Computed values

RuMnSrKO6 (space group F-43m, No. 216) / r²SCAN / magnetic moment: 0.07 μB per formula unit
NiTi2Zr (space group Cmcm, No. 63) / r²SCAN / total magnetic moment: 0.00 μB per formula unit
NiCuCs3O4 (space group Cmcm, No. 63) / r²SCAN / total spin moment: 0.00 μB/formula unit
La2Mn2O3Te2 (space group Immm) / M06-2X / total spin moment: 0.00 μB per formula unit
Ag3Ge5P6 (space group I-43m, No. 217) / HSE / magnetic moment per formula unit: 0.00 μB
Zn5Ba3 (space group P63/mmc, No. 194) / r2SCAN+rVV10 / total magnetic moment: 0.00 μB/formula unit
MoFe3Co (space group Cm) / r²SCAN (remark: doubtful; another spin order may be lower) / net magnetisation per formula unit: 8.94 μ_B
Mn3F8 (space group P2, No. 3) / r2SCAN+U / total magnetic moment: 13.00 μB/formula unit
Ca3HgO6 (space group C2, No. 5) / HSEsol / total magnetic moment: 0.00 μB per formula unit
Mo2RbF7 (space group Fm-3m, No. 225) / r2SCAN+U / magnetic moment: 0.00 μB per formula unit
HfCoGa2 (space group I4mm) / r²SCAN / magnetic moment: 0.00 μB/formula unit
Sr3O5H4 (space group P-3m1, No. 164) / r2SCAN+rVV10 / net magnetic moment: 0.00 μB per formula unit
Rh2Tc (space group Cmcm, No. 63) / GGA-PBEsol / total spin moment: 0.00 μB/formula unit
Nd2O3 (space group P-3m1) / DFT-LDA (remark: other calculations of this phase find no net moment) / total spin moment per formula unit: 6.0 μB
AlZnCo2Ir2Ti2 (space group P-4m2, No. 115) / GGA-PBEsol (remark: other calculations of this phase find no net moment) / net moment: 1.00 μB/formula unit
Ga2PbTe4 (space group I422, No. 97) / r²SCAN / net magnetic moment: 0.00 μB per formula unit